Computed values

tin oxide Sn5O6 (P2_1/c, no. 14), for T = 300 K | r2SCAN+rVV10 | median speed (heat carriers along the worst direction) 1.4 km/s | median lifetime (heat carriers along the worst direction) 61 ps
Sc4STe5 (C2/m, no. 12), (100) surface, 8.4 Å slab | r2SCAN+SOC (remark: doubtful: it includes the strain energy of another functional's geometry) | surface energy 0.24 J/m2
chromium rhodium tin oxide CrRhSnO6 (P4_2nm, no. 102), (001) surface, half a layer of CrO2 termination above SnO2 | r2SCAN meta-GGA | work function 5.60 eV
tetragonal ThOTe(001)/rhombohedral RbErS2(0001) interface | r2SCAN+rVV10 | work of separation 0.319 J/m² | shortest distance across 3.73 Å | interface dipole 2.91 eV
Y2AgGa3 intermetallic (P3m1, no. 156) | r2SCAN meta-GGA | wavelength (dip in reflectance) 740 nm | reflectance (dip in reflectance) 51 %
platinum palladium germanide Pt2PdGe (C2/m, no. 12) | r2SCAN meta-GGA (remark: metallic, and in good metals electrons carry most of the heat) | bulk over shear modulus 3.80 | longitudinal sound speed 4.04 km/s | transverse sound speed 1.78 km/s | mean sound speed 2.01 km/s | Debye temperature 242 K | minimum lattice thermal conductivity 0.69 W/(m K)
cesium thallium manganese chloride Cs2TlMnCl6, (110) thin film, ≈8-Å-thick layer, indices in the ordered crystal's lattice basis | PBEsol+U | ionization energy 6.10 eV
potassium hafnium osmium oxide K2HfOsO6 (Fm-3m, no. 225) | r2SCAN meta-GGA | net magnetic moment 0.00 μB/atom